DFT results

cesium tantalum niobium oxide Cs₂TaNbO₆ in Fm3̄m, no. 225 by revTPSS → cell volume 561.3 Å³, number of atoms in the cell 40
pyrite-type PtSb2 in Pa-3 by DFT-PBEsol → unit-cell volume (12 atoms) 269.7 Å³
HgCu₂GeS₂Te₂ in Fmm2, no. 42 by PET-OMAD-S (machine-learned potential) → unit cell volume (Z = 4) 753.9 Å³, volume per atom 23.56 Å³
AgLiKSbS₄ in P3₁, no. 144 by r2SCAN+rVV10 → volume of the conventional unit cell 598.6 Å³, number of atoms in the cell 24
W5SiB2 in I4/mcm by DFT-PBE → cell volume (32 atoms) 409.6 Å³
WVS3Te in Pmn21 by PBE+D3(BJ) → conventional cell volume (12 atoms) 224.3 Å³
In₃PSb₂ in Fmm2, no. 42 by MACE-MPA-0 (machine-learned potential) (remark: doubtful: the cell's symmetry or starting geometry may have kept it from a lower structure) → unit cell volume 627.9 Å³, number of formula units Z 4
antimony phosphate (SbPO₄) in P4/nmm, no. 129 by r2SCAN+rVV10 → unit-cell volume 166.7 Å³, number of formula units Z 2, volume per atom 13.89 Å³
samarium palladium oxide Sm₂PdO₄ in Cmce, no. 64 by DFT-r2SCAN → unit cell volume 390.6 Å³, number of atoms in the cell 28
In3BN3P in P3m1 by DFT-HSE06 → volume of the unit cell (Z = 1) 117.4 Å³
scandium platinum silicide ScPt₂Si in Cmcm, no. 63 by DFT-r2SCAN → volume of the unit cell (16 atoms) 253.9 Å³
C40 chromium disilicide in P6₂22, no. 180 by DFT-PBEsol → volume of the conventional unit cell (9 atoms) 104.3 Å³
barium platinum oxide BaPt₃O₆ in Cmmm, no. 65 by DFT-r2SCAN → unit cell volume (20 atoms) 260.1 Å³
Sr2CdGe2OS6 in P-421m by DFT-PBEsol → cell volume V 565.7 Å³, number of atoms in the cell 24
zirconium nickel boride Zr₃Ni₂₀B₆ in Fm3̄m, no. 225 by DFT-r2SCAN → unit-cell volume (116 atoms) 1190 Å³
Ta₂AuZn intermetallic in P4/mmm, no. 123 by DFT (LDA) → volume of the unit cell (Z = 1) 62.46 Å³, volume per atom 15.62 Å³